First-principles data

| compound | space group | theory | result |
|---|---|---|---|
| Ti5Zn4Al | P4/mmm | r²SCAN | cell volume (10 atoms) 155.2 Å³ |
| RuAl2Si | C2/m | r²SCAN | cell volume V (Z = 24) 1411 Å³ |